First-principles data

Q: What does r²SCAN+U+rVV10 shifted to the HSE06 gap give for ScCrCl6 (space group C2)?
A: The static refractive index n(0) is 1.90, the electronic contribution to the dielectric constant is 3.63, the index of refraction at 589 nm is 1.96, the static electronic birefringence is 0.055, the double refraction for 589 nm light is 0.064 and the Abbe number (ν_d) is 24.